tetragonal ZnAg5Pr (I-4m2, no. 119) | r²SCAN | cell volume V (Z = 2): 270.2 Å³ | volume per atom: 19.30 Å³
hexagonal AlLiS2 (P63/mmc, no. 194) | GGA-PBEsol | unit cell volume: 153.9 Å³ | number of formula units Z: 2
rhombohedral TiZnBi2O6 (R3, no. 146) | r²SCAN | cell volume (hexagonal axes): 383.4 Å³ | number of atoms in the cell: 30
monoclinic Ga2SrGe2O8 (P21/c, no. 14) | r²SCAN | unit-cell volume: 767.5 Å³ | number of atoms in the cell: 52